Simulation summary

orthorhombic Ba2AuTeSe5 (Cmc21) by r²SCAN+rVV10 → Drude plasma frequency 1.98 eV, Fermi velocity v_F (rms) 4.69 ×10⁵ m/s, product of resistivity and mean free path 61.2 ×10⁻¹⁶ Ω m², ω_p,min 0.10 eV, ħω_p (max) 2.73 eV, resistivity scaling figure of merit ρλ for the best axis 33.0 ×10⁻¹⁶ Ω m²
triclinic Zn2Ga2Al3 (P-1) by r2SCAN → Drude plasma frequency 9.04 eV, Fermi velocity v_F (rms) 12.5 ×10⁵ m/s, product of resistivity and mean free path 7.95 ×10⁻¹⁶ Ω m², ω_p,min 8.21 eV, ħω_p (max) 10.23 eV, resistivity scaling figure of merit ρλ for the best axis 6.47 ×10⁻¹⁶ Ω m²
CrAl4 (I4/m) by r2SCAN → Drude plasma frequency 3.95 eV, Fermi velocity v_F (rms) 4.56 ×10⁵ m/s, product of resistivity and mean free path 15.7 ×10⁻¹⁶ Ω m², ω_p,min 3.81 eV, ħω_p (max) 4.21 eV, resistivity scaling figure of merit ρλ for the best axis 14.3 ×10⁻¹⁶ Ω m²
monoclinic NpPuO6Br2 (C2/m) by r²SCAN+U → Drude plasma frequency 2.52 eV, Fermi velocity v_F (rms) 3.72 ×10⁵ m/s, product of resistivity and mean free path 71.8 ×10⁻¹⁶ Ω m², ω_p,min 0.07 eV, ħω_p (max) 4.36 eV, resistivity scaling figure of merit ρλ for the best axis 24.1 ×10⁻¹⁶ Ω m²
monoclinic Mg2Pd3Au4 (C2/m) by r2SCAN → Drude plasma frequency 6.02 eV, Fermi velocity v_F (rms) 8.64 ×10⁵ m/s, product of resistivity and mean free path 12.2 ×10⁻¹⁶ Ω m², ω_p,min 5.63 eV, ħω_p (max) 6.30 eV, resistivity scaling figure of merit ρλ for the best axis 11.2 ×10⁻¹⁶ Ω m²
tetragonal Zr2TaZn (P4/mmm) by r2SCAN → Drude plasma frequency 4.88 eV, Fermi velocity v_F (rms) 4.21 ×10⁵ m/s, product of resistivity and mean free path 9.34 ×10⁻¹⁶ Ω m², ω_p,min 3.63 eV, ħω_p (max) 5.40 eV, resistivity scaling figure of merit ρλ for the best axis 7.74 ×10⁻¹⁶ Ω m²
tetragonal Mg4PdCu3 (P4/mmm) by r2SCAN → Drude plasma frequency 7.68 eV, Fermi velocity v_F (rms) 10.8 ×10⁵ m/s, product of resistivity and mean free path 9.26 ×10⁻¹⁶ Ω m², ω_p,min 7.45 eV, ħω_p (max) 7.79 eV, resistivity scaling figure of merit ρλ for the best axis 8.99 ×10⁻¹⁶ Ω m²
Ta6Co16Si7 G phase by r2SCAN → Drude plasma frequency 1.35 eV, Fermi velocity v_F (rms) 1.00 ×10⁵ m/s, product of resistivity and mean free path 31.2 ×10⁻¹⁶ Ω m²
hexagonal Nb2FeSi3 (P63/mmc) by r2SCAN → Drude plasma frequency 2.75 eV, Fermi velocity v_F (rms) 3.46 ×10⁵ m/s, product of resistivity and mean free path 24.5 ×10⁻¹⁶ Ω m², ω_p,min 2.55 eV, ħω_p (max) 3.11 eV, resistivity scaling figure of merit ρλ for the best axis 18.0 ×10⁻¹⁶ Ω m²
hexagonal SrCo2Al9 (P6/mmm) by r2SCAN → Drude plasma frequency 3.36 eV, Fermi velocity v_F (rms) 7.73 ×10⁵ m/s, product of resistivity and mean free path 33.8 ×10⁻¹⁶ Ω m², ω_p,min 2.95 eV, ħω_p (max) 4.07 eV, resistivity scaling figure of merit ρλ for the best axis 23.6 ×10⁻¹⁶ Ω m²
monoclinic La4AuAsS2 (P2/m) by r²SCAN+rVV10 → Drude plasma frequency 2.29 eV, Fermi velocity v_F (rms) 2.87 ×10⁵ m/s, product of resistivity and mean free path 28.6 ×10⁻¹⁶ Ω m², ω_p,min 1.98 eV, ħω_p (max) 2.60 eV, resistivity scaling figure of merit ρλ for the best axis 22.0 ×10⁻¹⁶ Ω m²
tetragonal TiPd2Al3 (P4/mmm) by r2SCAN → Drude plasma frequency 4.42 eV, Fermi velocity v_F (rms) 5.30 ×10⁵ m/s, product of resistivity and mean free path 14.1 ×10⁻¹⁶ Ω m², ω_p,min 4.22 eV, ħω_p (max) 4.52 eV, resistivity scaling figure of merit ρλ for the best axis 13.2 ×10⁻¹⁶ Ω m²
tetragonal La2Zn4GaSi3 (P-4m2) by r2SCAN → Drude plasma frequency 3.99 eV, Fermi velocity v_F (rms) 7.53 ×10⁵ m/s, product of resistivity and mean free path 24.8 ×10⁻¹⁶ Ω m², ω_p,min 2.49 eV, ħω_p (max) 4.56 eV, resistivity scaling figure of merit ρλ for the best axis 19.9 ×10⁻¹⁶ Ω m²
monoclinic Pd5Bi4 (C2/m) by r2SCAN → Drude plasma frequency 4.47 eV, Fermi velocity v_F (rms) 5.90 ×10⁵ m/s, product of resistivity and mean free path 15.3 ×10⁻¹⁶ Ω m², ω_p,min 3.80 eV, ħω_p (max) 4.97 eV, resistivity scaling figure of merit ρλ for the best axis 12.5 ×10⁻¹⁶ Ω m²
Ba8AsN4 (C2/m) by r²SCAN+rVV10 → Drude plasma frequency 0.90 eV, Fermi velocity v_F (rms) 2.48 ×10⁵ m/s, product of resistivity and mean free path 170 ×10⁻¹⁶ Ω m², ω_p,min 0.49 eV, ħω_p (max) 1.13 eV, resistivity scaling figure of merit ρλ for the best axis 102 ×10⁻¹⁶ Ω m²
rhombohedral Pt2CuGe4 (R-3m) by r2SCAN → Drude plasma frequency 5.96 eV, Fermi velocity v_F (rms) 8.04 ×10⁵ m/s, product of resistivity and mean free path 11.7 ×10⁻¹⁶ Ω m², ω_p,min 4.88 eV, ħω_p (max) 6.44 eV, resistivity scaling figure of merit ρλ for the best axis 10.2 ×10⁻¹⁶ Ω m²